When Heusler NbCo2Al is calculated with PBEsol+DMFT, the Sommerfeld parameter γ is 25.528 mJ/(mol K²). We ran PBEsol+DMFT on V3CN2 in No. 38 (same cell size and shape as Ta3CN2) and found that its Sommerfeld parameter γ is 6.330 mJ/(mol K²). We ran PBEsol+DMFT on the (010) facet of Sc3RhGaAl2Sn2 in No. 38 (6.0 Å thick film) and found that its Sommerfeld parameter γ is 15.345 mJ/(mol K²). When the (110) facet of RuRh2Co in No. 123 (3.7 Å thick film) is calculated with PBEsol+DMFT, the Sommerfeld parameter γ is 122.04 mJ/(mol K²). We ran PBEsol+DMFT on RhRu in No. 221 and found that its Sommerfeld parameter γ is 17.816 mJ/(mol K²). When HfW2TiO8 in No. 71 is calculated with PBEsol+DMFT, the Sommerfeld parameter γ is 7.54 mJ/(mol K²). We ran PBEsol+DMFT on Ni2In3 in No. 164 and found that its Sommerfeld parameter γ is 4.930 mJ/(mol K²). We ran PBEsol+DMFT on a slab cut parallel to the (100) plane of Zr2Ni2Sb (~10 Å thick, indexed on the ordered crystal's axes) and found that its Sommerfeld parameter γ is 7.315 mJ/(mol K²). When NiSnSb in No. 216 is calculated with PBEsol+DMFT, the Sommerfeld parameter γ is 4.818 mJ/(mol K²). We ran PBEsol+DMFT on the (10-10) facet of HfV2B6 in No. 191 (4.6 Å thick film) and found that its Sommerfeld parameter γ is 15.570 mJ/(mol K²). When the (11-20) facet of Ru2CoNi in No. 187 (3.9 Å thick film) is calculated with PBEsol+DMFT, the Sommerfeld parameter γ is 58.04 mJ/(mol K²). When the (001) facet of CaRhP in No. 198 (6.1 Å thick film) is calculated with PBEsol+DMFT, the Sommerfeld parameter γ is 4.629 mJ/(mol K²). We ran PBEsol+DMFT on Co2Pt5Ni3 in No. 12 and found that its Sommerfeld parameter γ is 109.9 mJ/(mol K²). We ran PBEsol+DMFT on NbCo3 in No. 139 and found that its Sommerfeld parameter γ is 27.100 mJ/(mol K²). We ran PBEsol+DMFT on MnOsAl in P4/nmm (+1% uniaxial strain along [100]) and found that its Sommerfeld parameter γ is 11.079 mJ/(mol K²). When Co4PdCu in No. 174 is calculated with PBEsol+DMFT, the Sommerfeld parameter γ is 166.14 mJ/(mol K²). When Mg2Cu3S4Te in No. 160 (-1.5% axial strain in the [0001] direction) is calculated with PBEsol+DMFT, the Sommerfeld parameter γ is 14.17 mJ/(mol K²). When Co2Cu2In2BiSb in No. 6 is calculated with PBEsol+DMFT, the Sommerfeld parameter γ is 14.656 mJ/(mol K²). When VIr3Ga2 in No. 123 (under 5 GPa) is calculated with PBEsol+DMFT, the Sommerfeld parameter γ is 7.986 mJ/(mol K²). When Ti5Pd2 in No. 139 is calculated with PBEsol+DMFT, the Sommerfeld parameter γ is 27.979 mJ/(mol K²). When MoAl5 in No. 167 is calculated with PBEsol+DMFT, the Sommerfeld parameter γ is 4.032 mJ/(mol K²). When Pd6Te5S in R32 is calculated with PBEsol+DMFT, the Sommerfeld parameter γ is 13.72 mJ/(mol K²). When the (10-10) facet of Hf3Rh2NiGa3 in No. 189 (6.1 Å thick film) is calculated with PBEsol+DMFT, the Sommerfeld parameter γ is 25.461 mJ/(mol K²). When Mn2N in No. 194 is calculated with PBEsol+DMFT, the Sommerfeld parameter γ is 9.780 mJ/(mol K²).